Simulation summary

| compound | symmetry | method | result |
|---|---|---|---|
| ZrSi2O6 | C222 | r2SCAN meta-GGA | cell volume V (18 atoms) 307.2 Å³ |
| Zr2Ti3Al | R-3m | SevenNet-0 (machine-learned potential) | cell volume V (hexagonal axes, 18 atoms) 343.7 Å³; volume per atom 19.09 Å³ |
| Cs3KCl4 | Pm-3m | PET-MAD-S 1.6 (machine-learned potential) | cell volume V 323.7 Å³; number of formula units Z 1 |
| Ti6Nb3FeRu2 | Cmmm | MACE-MPA-0 (machine-learned potential) | cell volume V 380.2 Å³; number of formula units Z 2; volume per atom 15.84 Å³ |